DFT results

At the rSCAN level, ScHgZnAl (space group F-43m) shows a cell volume of 292.0 Å³ and a number of atoms in the cell of 16. According to HSE06, La₅Au (space group P4/mmm) has a cell volume of 208.6 Å³ and a number of formula units Z of 1. According to r²SCAN, Au₂ZnSiSe₄ (space group Pmn2₁) has a cell volume (16 atoms) of 391.0 Å³. According to rVV10, C₁₀H₁₀Br₄N₂Pt (space group C2/m) has a cell volume of 684.3 Å³ and a number of atoms in the cell of 54.